Computed values

| Compound | Symmetry | Method | Remark | Compression modulus [GPa] |
|---|---|---|---|---|
| ZrFe2Ge | Fm-3m | vdW-DF | - | 173 |
| MoSb | P4/nmm | r2SCAN+rVV10 | - | 68 |
| Mg2CdZnTe4 | P3m1 | PET-OMat-S (machine-learned potential) | - | 36 |
| Bi(TeO3)I | P21/c | r2SCAN+rVV10 | - | 29 |
| SrCd2Br6·8H2O | P21212 | r2SCAN+rVV10 | - | 27 |
| Fe2TaTe3 | P21/m | r2SCAN+rVV10 | - | 33 |
| HgSnSe | P3m1 | HSE06 | - | 18 |
| GdAuAl4Ge2 | R-3m | r2SCAN | - | 91 |
| MgIn2ZnF6 | Fm-3m | HISS+SOC | - | 79 |
| Ca2AuAs | Amm2 | r2SCAN+rVV10 | - | 57 |
| Y3ThN3F2 | R3m | r2SCAN | - | 133 |
| Pt6Ir4AlCo | Amm2 | MACE-MPA-0 (machine-learned potential) | not the ground state | 281 |
| BaCoAgP | P4/nmm | r2SCAN | - | 57 |
| SrCaYBiO6 | P21 | r2SCAN | - | 131 |
| C8H12Cu2O8P2 | P21/c | r2SCAN+rVV10 | - | 32 |
| Ta4NbV2 | Cmmm | PET-OMAD-S (machine-learned potential) | - | 178 |